Simulation summary

CdP2 in Pna21, C on P's site, site 4a at 0.01 0.73 0.15, in the growth that favours it most / r2SCAN with HSE06 band edges / defect formation energy at the valence band maximum (q = +1): 2.16 eV / defect formation energy at the valence band maximum (q = 0): 2.63 eV / defect formation energy at the valence band maximum (q = -1): 3.20 eV
GaAl2P3 in Cc, O on P's site, site 4a at 0.38 0.25 0.63, in the growth that favours it most / r2SCAN with HSE06 band edges / defect formation energy at the valence band maximum (q = +1): 1.08 eV / defect formation energy at the valence band maximum (q = -1): 4.49 eV
Hf$_3$O$_3$N$_2$ in No. 8, Hf$_{i}$ defect, optimal growth conditions for forming the defect / r2SCAN with HSE06 band edges / defect formation energy at the valence band maximum (q = +4): -6.29 eV / defect formation energy at the valence band maximum (q = +3): -3.70 eV / defect formation energy at the valence band maximum (q = -1): 8.63 eV
Sr3GeO5 in P4/ncc, As on Ge's site, in the growth that favours it most / r2SCAN with HSE06 band edges / defect formation energy at the valence band maximum (q = +1): -2.21 eV / defect formation energy at the valence band maximum (q = -1): 4.11 eV
In2Te3 in I41md, Mg on In's site, in the growth that favours it most / r2SCAN+rVV10 with HSE06 band edges (remark: further charges may be stable) / defect formation energy at the valence band maximum (q = +1): 1.43 eV / defect formation energy at the valence band maximum (q = 0): 1.08 eV / defect formation energy at the valence band maximum (q = -1): 1.40 eV
bixbyite In$_2$O$_3$, B$_{In}$ defect, 24d site (0.28, 0, 0.25), growth conditions most favorable to the defect / r2SCAN with HSE06 band edges / defect formation energy at the valence band maximum (q = +3): 0.18 eV / defect formation energy at the valence band maximum (q = +2): 0.74 eV / defect formation energy at the valence band maximum (q = +1): 1.61 eV / defect formation energy at the valence band maximum (q = 0): 2.69 eV
BaAl2O(BO3)2 in R32, Si on Al's site, in the growth that favours it most / r2SCAN with HSE06 band edges / defect formation energy at the valence band maximum (q = +1): -3.32 eV / defect formation energy at the valence band maximum (q = 0): 1.67 eV / defect formation energy at the valence band maximum (q = -1): 7.66 eV
La$_2$O$_2$Se in No. 164, N$_{O}$ defect, optimal growth conditions for forming the defect / r2SCAN with HSE06 band edges / defect formation energy at the valence band maximum (q = +2): 1.01 eV / defect formation energy at the valence band maximum (q = 0): 1.15 eV / defect formation energy at the valence band maximum (q = -1): 1.98 eV
BiCu3S3 in P212121, F on S's site, site 4a at 0.09 0.81 0.43, in the growth that favours it most / r2SCAN with HSE06 band edges / defect formation energy at the valence band maximum (q = +1): 0.55 eV / defect formation energy at the valence band maximum (q = 0): 1.78 eV / defect formation energy at the valence band maximum (q = -1): 2.63 eV
InGa$_3$As$_4$ in No. 215, In$_{Ga}$ defect, optimal growth conditions for forming the defect / r2SCAN+rVV10 with HSE06 band edges / defect formation energy at the valence band maximum (q = 0): 0.03 eV
BaZn(CO$_3$)F$_2$ in No. 176, S$_{F}$ defect, optimal growth conditions for forming the defect / r2SCAN with HSE06 band edges (remark: further charges may be stable) / defect formation energy at the valence band maximum (q = +2): -0.11 eV / defect formation energy at the valence band maximum (q = 0): 3.02 eV / defect formation energy at the valence band maximum (q = -1): 6.06 eV
Heusler Ru$_2$TiSn, Ge$_{Sn}$ defect, optimal growth conditions for forming the defect / r2SCAN with HSE06 band edges / defect formation energy at the valence band maximum (q = 0): 0.18 eV
BiInSe$_3$ in No. 160, Sn$_{Bi}$ defect, optimal growth conditions for forming the defect / r2SCAN+rVV10 with HSE06 band edges / defect formation energy at the valence band maximum (q = -1): 0.76 eV
InAl$_3$P$_4$ in No. 215, H$_{i}$ defect, optimal growth conditions for forming the defect / r2SCAN with HSE06 band edges / defect formation energy at the valence band maximum (q = +1): 0.77 eV / defect formation energy at the valence band maximum (q = 0): 2.70 eV / defect formation energy at the valence band maximum (q = -1): 3.54 eV
Nb$_3$Sb$_2$Te$_5$ in No. 217, V$_{Nb}$ defect, optimal growth conditions for forming the defect / r2SCAN with HSE06 band edges (remark: further charges may be stable) / defect formation energy at the valence band maximum (q = 0): 2.87 eV / defect formation energy at the valence band maximum (q = -1): 3.37 eV / defect formation energy at the valence band maximum (q = -2): 4.23 eV
Ga$_2$SbAs in No. 122, Mg$_{Ga}$ defect, optimal growth conditions for forming the defect / r2SCAN+rVV10 with HSE06 band edges / defect formation energy at the valence band maximum (q = 0): 0.96 eV / defect formation energy at the valence band maximum (q = -1): 0.98 eV
Ag$_2$MgSnS$_4$ in No. 82, V$_{Ag}$ defect, 2c site at fractional coordinates (0, 0.5, 0.25), growth optimized for forming this defect / r2SCAN with HSE06 band edges (remark: further charges may be stable) / defect formation energy at the valence band maximum (q = +1): 1.56 eV / defect formation energy at the valence band maximum (q = 0): 1.48 eV / defect formation energy at the valence band maximum (q = -1): 1.68 eV
Mg2HgTe3 in Cc, Te on Hg's site, in the growth that favours it most / r2SCAN+rVV10 with HSE06 band edges / defect formation energy at the valence band maximum (q = +2): 0.71 eV / defect formation energy at the valence band maximum (q = +1): 1.02 eV / defect formation energy at the valence band maximum (q = 0): 1.65 eV / defect formation energy at the valence band maximum (q = -1): 3.16 eV / defect formation energy at the valence band maximum (q = -2): 4.70 eV
AgCd2GaS4 in Pmn21, Ga vacancy, in the growth that favours it most / r2SCAN with HSE06 band edges (remark: further charges may be stable) / defect formation energy at the valence band maximum (q = +3): 1.04 eV / defect formation energy at the valence band maximum (q = +2): 1.20 eV / defect formation energy at the valence band maximum (q = +1): 1.50 eV / defect formation energy at the valence band maximum (q = -1): 3.61 eV / defect formation energy at the valence band maximum (q = -2): 5.36 eV / defect formation energy at the valence band maximum (q = -3): 7.20 eV
CaMg$_2$Bi$_2$ in No. 164, Al$_{Mg}$ defect, optimal growth conditions for forming the defect / r2SCAN+rVV10 with HSE06 band edges / defect formation energy at the valence band maximum (q = +1): 0.06 eV / defect formation energy at the valence band maximum (q = 0): 0.97 eV / defect formation energy at the valence band maximum (q = -1): 1.91 eV
AgInGeTe$_4$ in No. 82, V$_{Te}$ defect, optimal growth conditions for forming the defect / r2SCAN+rVV10 with HSE06 band edges / defect formation energy at the valence band maximum (q = +2): 1.42 eV / defect formation energy at the valence band maximum (q = +1): 1.88 eV / defect formation energy at the valence band maximum (q = 0): 1.57 eV / defect formation energy at the valence band maximum (q = -1): 2.36 eV / defect formation energy at the valence band maximum (q = -2): 3.26 eV
pyrochlore Sc$_2$Si$_2$O$_7$ in No. 227, Al$_{Si}$ defect, optimal growth conditions for forming the defect / r2SCAN with HSE06 band edges (remark: further charges may be stable) / defect formation energy at the valence band maximum (q = +1): 1.94 eV / defect formation energy at the valence band maximum (q = 0): 1.62 eV / defect formation energy at the valence band maximum (q = -1): 2.43 eV
kesterite Ag₂ZnGeS₄ in I4̄, tetragonal, germanium vacancy, Δμ at the growth limit of lowest defect ΔHf / r2SCAN with HSE06 band edges (remark: further charges may be stable) / defect formation energy at the valence band maximum (q = +2): 0.92 eV / defect formation energy at the valence band maximum (q = +1): 1.63 eV / defect formation energy at the valence band maximum (q = 0): 2.46 eV / defect formation energy at the valence band maximum (q = -1): 3.92 eV / defect formation energy at the valence band maximum (q = -2): 5.43 eV / defect formation energy at the valence band maximum (q = -3): 7.70 eV
BiCuW$_2$O$_8$ in No. 2, O$_{i}$ defect, optimal growth conditions for forming the defect / r2SCAN with HSE06 band edges (remark: further charges may be stable) / defect formation energy at the valence band maximum (q = -1): 2.22 eV / defect formation energy at the valence band maximum (q = -2): 2.85 eV